Calculated properties

EAM (force field) gives L10 AuCu (space group P4/mmm, #123) (-0.5% biaxial strain in the (001) plane) a lowest Γ-point phonon frequency excluding acoustic modes (imaginary reported as negative) of 146.9 cm^-1.
DFT-PBEsol predicts that SrF2 (space group Fm-3m) (on the lattice of BaF2) has a lowest Γ-point phonon frequency excluding acoustic modes (imaginary reported as negative) of 111.0 cm^-1, a direction-averaged optical dielectric constant of 2.155, a long-wavelength refractive index n_∞ averaged over polarisation directions of 1.468 and an extraordinary minus ordinary refractive index of 0.000. In experiments on unstrained SrF2 (Fm-3m), the refractive index is 1.43 (single crystal, at 1064 nm). In experiments on unstrained SrF2 (fluorite, Fm-3m), the electronic permittivity is 2.07 (80 K).
non-SCC DFTB (tight binding) predicts that wurtzite BN has a lowest Γ-point phonon frequency excluding acoustic modes (imaginary reported as negative) of 461.7 cm^-1.
PET-OMAD-S (machine-learned potential) predicts that C15 ZrV2 (space group Fd-3m, #227) has a lowest Γ-point phonon frequency excluding acoustic modes (imaginary reported as negative) of 132.5 cm^-1.
PET-OMAD-S (machine-learned potential) gives Ti3AlGe (space group Pm-3m, #221) a lowest Γ-point phonon frequency excluding acoustic modes (imaginary reported as negative) of -106.6 cm^-1.
SevenNet-0 (machine-learned potential) predicts that YFeO3 (space group Pm-3m, #221) has a lowest Γ-point phonon frequency excluding acoustic modes (imaginary reported as negative) of -196.4 cm^-1.
PET-MAD-S 1.6 (machine-learned potential) gives TaVC2 (space group P-6m2, #187) a lowest Γ-point phonon frequency excluding acoustic modes (imaginary reported as negative) of 209.0 cm^-1.
DFT-PBEsol predicts that YTiGa (space group P4/nmm) has a lowest Γ-point phonon frequency excluding acoustic modes (imaginary reported as negative) of 95.54 cm^-1, a phonon-induced electrical resistivity parallel to the basal plane at room temperature of 83.76 micro-ohm cm, a c-axis ρ_e-ph at room temperature of 129.5 micro-ohm cm, a λ_ep of 0.492 and a conduction-electron mean free path at room temperature of 2.238 nm.
SevenNet-0 (machine-learned potential) gives NaPCO (space group R3m, #160) a lowest Γ-point phonon frequency excluding acoustic modes (imaginary reported as negative) of 48.88 cm^-1.
DFT-PBE predicts that AlB2-type LuB2 (space group P6/mmm) has a lowest Γ-point phonon frequency excluding acoustic modes (imaginary reported as negative) of 349.8 cm^-1.
DFT-PBEsol predicts that wurtzite BP has a lowest Γ-point phonon frequency excluding acoustic modes (imaginary reported as negative) of 209.6 cm^-1, a lattice thermal conductivity (κ_xx + κ_yy + κ_zz)/3 at room temperature of 433.2 W/mK, a phonon thermal conductivity κ_ph in the plane normal to c at room temperature of 465.9 W/mK, a κ_L,c(300 K) of 367.7 W/mK and a lattice thermal conductivity (κ_xx + κ_yy + κ_zz)/3 at room temperature with one isotope per element of 473.4 W/mK. In experiments on BP (F-43m), the thermal conductivity is 490 W/(m K). In experiments on BP (cubic, F-43m), the thermal conductivity is 500 W/(m K) (298 K). In experiments on BP (zincblende, F-43m), the thermal conductivity is 4.6 W/(cm K).
DFT-PBEsol gives rhombohedral YOF (at 5 GPa) a lowest Γ-point phonon frequency excluding acoustic modes (imaginary reported as negative) of 140.9 cm^-1.
PET-OMat-S+D3(BJ) (machine-learned potential) predicts that 2H-SnS2 (space group P-3m1, #164) (-0.5% biaxial strain in the (0001) plane) has a lowest Γ-point phonon frequency excluding acoustic modes (imaginary reported as negative) of 201.9 cm^-1.
DFT-PBEsol predicts that ZrMoN2 (space group P4/mmm, #123) has a lowest Γ-point phonon frequency excluding acoustic modes (imaginary reported as negative) of -112.7 cm^-1.
PET-OMAD-S (machine-learned potential) gives AuCu3-type ScGa3 a lowest Γ-point phonon frequency excluding acoustic modes (imaginary reported as negative) of 124.0 cm^-1.
DFT-PBEsol gives HfZrCAs (space group P3m1) a lowest Γ-point phonon frequency excluding acoustic modes (imaginary reported as negative) of 146.9 cm^-1.
PET-OMAD-S (machine-learned potential) predicts that rocksalt HfC (space group Fm-3m, #225) (+3% uniaxial strain along [001]) has a lowest Γ-point phonon frequency excluding acoustic modes (imaginary reported as negative) of 293.9 cm^-1.
PET-OMAD-S (machine-learned potential) gives KCuP (space group P63/mmc, #194) a lowest Γ-point phonon frequency excluding acoustic modes (imaginary reported as negative) of 52.86 cm^-1.
DFT-r2SCAN predicts that TiRu2Ta (space group P4/mmm, #123) has a lowest Γ-point phonon frequency excluding acoustic modes (imaginary reported as negative) of 128.5 cm^-1, a phonon-induced electrical resistivity parallel to the basal plane at room temperature of 37.27 micro-ohm cm, a c-axis ρ_e-ph at room temperature of 35.51 micro-ohm cm, a λ_ep of 0.762 and a conduction-electron mean free path at room temperature of 4.034 nm.
DFT-PBEsol gives HfMoN2 (space group P-6m2, #187) a lowest Γ-point phonon frequency excluding acoustic modes (imaginary reported as negative) of 95.37 cm^-1.
DFT-r2SCAN gives InAl3 (space group P-6m2, #187) a lowest Γ-point phonon frequency excluding acoustic modes (imaginary reported as negative) of 37.34 cm^-1.
DFT-PBEsol gives GaBP2 (space group P-4m2, #115) (on the lattice of GaBAs2) a lowest Γ-point phonon frequency excluding acoustic modes (imaginary reported as negative) of 174.3 cm^-1.
SevenNet-l3i5 (machine-learned potential) predicts that Ni4AuCuSn2 (space group Amm2, #38) has a lowest Γ-point phonon frequency excluding acoustic modes (imaginary reported as negative) of 56.97 cm^-1.
DFT (LDA) predicts that NaZn2 (space group Fd-3m, #227) has a lowest Γ-point phonon frequency excluding acoustic modes (imaginary reported as negative) of 105.0 cm^-1.